Simulation summary

1. half-Heusler BiNiY (No. 216): r²SCAN elastic constant (C11) 181 GPa, elastic constant (C12) 40.8 GPa, elastic constant (C44) 46.1 GPa
2. tetragonal ZnPtPdHf (No. 119): r²SCAN elastic constant (C11) 209 GPa, elastic constant (C12) 166 GPa, elastic constant (C13) 161 GPa, elastic constant (C33) 274 GPa, elastic constant (C44) 79.6 GPa, elastic constant (C66) 103 GPa
3. cubic Ru$_6$Hf$_2$C (No. 225): r²SCAN elastic constant (C11) 385 GPa, elastic constant (C12) 211 GPa, elastic constant (C44) 158 GPa
4. Sr2PtSn6 (P-3m1): r²SCAN elastic constant (C11) 75.4 GPa, elastic constant (C12) 36.0 GPa, elastic constant (C13) 36.3 GPa, elastic constant (C33) 99.3 GPa, elastic constant (C44) 23.7 GPa, elastic constant (C14) -3.9 GPa
5. triclinic AlGe (No. 2): r²SCAN elastic constant (C44) 39.2 GPa, elastic constant (C55) 32.3 GPa, elastic constant (C66) 49.9 GPa, elastic constant (C14) 4.9 GPa, elastic constant (C15) -8.1 GPa, elastic constant (C16) -4.0 GPa
6. tetragonal GaCo$_2$Ta$_2$Sb (No. 122): r²SCAN elastic constant (C11) 339 GPa, elastic constant (C12) 114 GPa, elastic constant (C13) 113 GPa, elastic constant (C33) 336 GPa, elastic constant (C44) 97.1 GPa, elastic constant (C66) 98.7 GPa
7. monoclinic Zr$_4$PTe$_4$ (No. 12): r2SCAN+rVV10 elastic constant (C46) -10.4 GPa
8. α-magnesium bismuthide (No. 164): r2SCAN+rVV10 elastic constant (C11) 72.2 GPa, elastic constant (C12) 36.2 GPa, elastic constant (C13) 21.0 GPa, elastic constant (C33) 80.0 GPa, elastic constant (C44) 16.0 GPa, elastic constant (C14) -5.3 GPa
9. orthorhombic Co$_5$Si (No. 59): r²SCAN elastic constant (C44) 14.6 GPa, elastic constant (C55) 133 GPa, elastic constant (C66) 139 GPa
10. monoclinic Cd$_2$Ba$_5$Sb$_4$O$_2$ (No. 12): r2SCAN+rVV10 elastic constant (C46) 5.7 GPa
11. trigonal Rh$_3$ZrY$_2$ (No. 164): r²SCAN elastic constant (C11) 186 GPa, elastic constant (C12) 115 GPa, elastic constant (C13) 106 GPa, elastic constant (C33) 166 GPa, elastic constant (C44) 31.6 GPa, elastic constant (C14) 7.2 GPa
12. orthorhombic Ga$_6$Mn$_2$Zr$_3$ (No. 59): r²SCAN elastic constant (C44) 62.2 GPa, elastic constant (C55) 77.5 GPa, elastic constant (C66) 76.0 GPa
13. monoclinic MoTa$_3$ (No. 11): r²SCAN elastic constant (C46) 8.8 GPa
14. monoclinic USr$_2$Tl$_3$S$_6$ (No. 12): r2SCAN+rVV10 elastic constant (C46) 9.5 GPa
15. monoclinic SmTaO$_4$ (samarium tantalate) (No. 13): r²SCAN elastic constant (C46) -8.5 GPa
16. orthorhombic HfSr$_2$Se$_4$ (No. 55): r2SCAN+rVV10 elastic constant (C44) 31.0 GPa, elastic constant (C55) 33.8 GPa, elastic constant (C66) 29.9 GPa